Computed values

Task: estimate the PBEsol result for In₅NP₄ in I-4, tetragonal.
Answer: cell volume (Z = 2) 460.0 Å³ and volume per atom 23.00 Å³

Q: What does r2SCAN give for TiO2 in P42/nmc?
A: The unit-cell volume (Z = 2) is 59.03 Å³.

Q: What does HSE06 give for CoPd3Ni4 in P4/mmm (remark: doubtful: the cell isn't fully relaxed)?
A: The cell volume is 106.2 Å³, the number of atoms in the cell is 8 and the volume per atom is 13.28 Å³.

Task: estimate the r2SCAN result for La₃Ir₃Si₂ in Pnma, orthorhombic.
Answer: unit cell volume 693.8 Å³ and number of atoms in the cell 32

Task: estimate the PBEsol result for Al₃P₂As in I-4m2, tetragonal.
Answer: unit cell volume (Z = 2) 255.1 Å³

Q: What does PBEsol give for Hg4SSe2Te in R3m?
A: The unit cell volume (hexagonal axes) is 702.8 Å³ and the number of formula units Z is 3.

Q: What does GFN1-xTB (tight binding) give for Ag₄Br₃Cl in Pm-3m, cubic?
A: The conventional cell volume is 195.0 Å³ and the number of formula units Z is 1.

Task: estimate the PET-OMat-S (machine-learned potential) result for BaMg2Cu3 in P4/mmm.
Answer: unit cell volume (6 atoms) 120.3 Å³

Q: What does PET-MAD-S 1.6 (machine-learned potential) give for AlCu in P-6m2, hexagonal?
A: The unit cell volume is 26.62 Å³, the number of atoms in the cell is 2 and the volume per atom is 13.31 Å³.

Task: estimate the SevenNet-0 (machine-learned potential) result for NbS in P-6m2.
Answer: volume of the unit cell 31.69 Å³ and number of atoms in the cell 2

Task: estimate the vdW-DF-cx result for Cu₂NF in P-4m2, tetragonal.
Answer: cell volume 46.37 Å³ and number of formula units Z 1

Q: What does PET-OMat-S (machine-learned potential) give for Ta₃NbW₂Cu₂ in Pmm2, orthorhombic?
A: The conventional cell volume (8 atoms) is 129.8 Å³ and the volume per atom is 16.23 Å³.